crystal & space group & functional & result \\
\hline
RbTlH$_2$F$_4$ & I422 & r²SCAN & mean Rb Bader volume 24.8 Å³; mean Tl Bader volume 28.9 Å³; mean H Bader volume 0.9 Å³; mean F Bader volume 16.7 Å³ \\
Al$_2$YLa & Fm$\bar{3}$m & r²SCAN & mean La Bader volume 24.7 Å³; mean Y Bader volume 18.3 Å³; mean Al Bader volume 29.5 Å³ \\